{"formula": "In₂Te₃", "sg": "Imm2, no. 44", "xc": "DFT-LDA", "unit cell volume [Å³]": 343.5, "number of formula units Z": 2, "volume per atom [Å³]": 34.35}
{"formula": "WC-type ZrS", "sg": "P-6m2", "xc": "DFT (PBEsol)", "unit cell volume (Z = 1) [Å³]": 34.60}
{"formula": "Bi₂Mo₃O₁₂", "sg": "P2₁/c, no. 14", "xc": "r2SCAN+rVV10", "unit cell volume (68 atoms) [Å³]": 935.7}
{"formula": "TiTa₃Si₂C₆", "sg": "P3m1, no. 156", "xc": "BEEF-vdW", "unit cell volume [Å³]": 154.5, "number of formula units Z": 1}
{"formula": "K₂ZnTe₂", "sg": "Ibam, no. 72", "xc": "r2SCAN+rVV10", "unit cell volume [Å³]": 694.4, "number of atoms in the cell": 20, "volume per atom [Å³]": 34.72}
{"formula": "CsCd₄As₃", "sg": "R3̄m, no. 166", "xc": "DFT (PBEsol)", "unit cell volume (hexagonal axes, Z = 3) [Å³]": 657.0}
{"formula": "δ-BiB₃O₆", "xc": "r2SCAN meta-GGA", "unit cell volume [Å³]": 353.2, "number of formula units Z": 4}
{"formula": "ordered BeHg₂Te₀.₅Se₂.₅", "sg": "Cm, no. 8", "xc": "SevenNet-0 (machine-learned potential)", "unit cell volume (24 atoms) [Å³]": 633.9}